Simulation summary

Within r²SCAN, Zr10CuSn7 [P-31m] is found to have an absorptive part of the interband relative permittivity at 3 eV of 14 and an absorptive part of the interband relative permittivity at 5 eV of 12.
Cu5Zn [Cmmm, no. 65] was studied in r²SCAN, where its absorptive part of the interband relative permittivity at 0.5 eV equals 29, its absorptive part of the interband relative permittivity at 0.75 eV equals 7.5, its absorptive part of the interband relative permittivity at 1 eV equals 3.5, its absorptive part of the interband relative permittivity at 1.25 eV equals 2.2, its absorptive part of the interband relative permittivity at 1.5 eV equals 1.8 and its absorptive part of the interband relative permittivity at 2 eV equals 3.4.
La2Ni3OsSi4 [P-4m2, no. 115] was studied in r²SCAN, where its absorptive part of the interband relative permittivity at 0.5 eV equals 50, its absorptive part of the interband relative permittivity at 0.75 eV equals 43, its absorptive part of the interband relative permittivity at 1 eV equals 33, its absorptive part of the interband relative permittivity at 1.25 eV equals 26, its absorptive part of the interband relative permittivity at 1.5 eV equals 19 and its absorptive part of the interband relative permittivity at 2 eV equals 17.
Cs2Zn3GeAs4 [C222, no. 21] was studied in r2SCAN+rVV10, where its absorptive part of the interband relative permittivity at 3 eV equals 8.3 and its absorptive part of the interband relative permittivity at 5 eV equals 13.
NiPt2Zn3 [P4/mmm] was studied in r²SCAN, where its absorptive part of the interband relative permittivity at 0.5 eV equals 39, its absorptive part of the interband relative permittivity at 0.75 eV equals 33, its absorptive part of the interband relative permittivity at 1 eV equals 20, its absorptive part of the interband relative permittivity at 1.25 eV equals 18, its absorptive part of the interband relative permittivity at 1.5 eV equals 18 and its absorptive part of the interband relative permittivity at 2 eV equals 14.
LaYNi2Al4 [Amm2, no. 38] was studied in r²SCAN, where its absorptive part of the interband relative permittivity at 0.5 eV equals 39, its absorptive part of the interband relative permittivity at 0.75 eV equals 22, its absorptive part of the interband relative permittivity at 1 eV equals 30, its absorptive part of the interband relative permittivity at 1.25 eV equals 32, its absorptive part of the interband relative permittivity at 1.5 eV equals 25 and its absorptive part of the interband relative permittivity at 2 eV equals 21.
Within r2SCAN+rVV10, Ba2CuAs3 [Fmmm] is found to have an absorptive part of the interband relative permittivity at 3 eV of 9.7 and an absorptive part of the interband relative permittivity at 5 eV of 6.5.
LaCuAsP [I4/mmm, no. 139] was studied in r²SCAN, where its absorptive part of the interband relative permittivity at 3 eV equals 16 and its absorptive part of the interband relative permittivity at 5 eV equals 9.4.